DFT results

We ran PBE on LaYAl$_{2}$O$_{6}$ (space group P4/mmm, tetragonal) and found that its conventional cell volume is 106.5 Å³ and its number of atoms in the cell is 10.
When GaB4N2P3 (space group R3m) is calculated with rev-vdW-DF2, the conventional cell volume (hexagonal axes, 30 atoms) is 326.7 Å³ and the volume per atom is 10.89 Å³.
When La$_{2}$AuZnSi$_{2}$ (space group P$\bar{6}$m2, hexagonal) is calculated with PBEsol, the conventional cell volume (6 atoms) is 134.1 Å³.
When HfTa$_{3}$P$_{2}$ (space group I4mm, tetragonal) is calculated with r2SCAN, the conventional cell volume is 196.4 Å³ and the number of atoms in the cell is 12.
We ran PET-OMat-S+D3(BJ) (machine-learned potential) on Ga$_{7}$As$_{4}$Sb$_{3}$ (space group R3m, rhombohedral) and found that its conventional cell volume (hexagonal axes, Z = 3) is 1068 Å³.
We ran PET-MAD-S 1.6+D3(BJ) (machine-learned potential) on AlBNAs (space group P$\bar{6}$m2, hexagonal) and found that its conventional cell volume is 63.55 Å³ and its number of atoms in the cell is 4.
We ran r²SCAN+D3(BJ)-ATM on SrMgAgAl$_{2}$ (space group Imm2, orthorhombic) and found that its conventional cell volume is 230.3 Å³ and its number of formula units Z is 2.
When rocksalt SnSb (space group Fm$\bar{3}$m, cubic) is calculated with vdW-DF-C09, the conventional cell volume (Z = 4) is 232.0 Å³.
We ran LDA on Zn$_{2}$CuAl$_{3}$ (space group P$\bar{3}$m1, trigonal) and found that its conventional cell volume is 85.50 Å³ and its number of atoms in the cell is 6.
We ran r2SCAN on CsCuF$_{3}$ (space group I4/mcm, tetragonal) and found that its conventional cell volume is 325.8 Å³ and its number of atoms in the cell is 20.
When Rh3In2S2 (space group R-3m) is calculated with PET-OMAD-S (machine-learned potential), the conventional cell volume (hexagonal axes, 21 atoms) is 365.2 Å³.
We ran PET-OMat-S (machine-learned potential) on Lu$_{2}$Ni$_{2}$Sn (space group P4/mbm, tetragonal) and found that its conventional cell volume is 186.9 Å³, its number of formula units Z is 2 and its volume per atom is 18.69 Å³.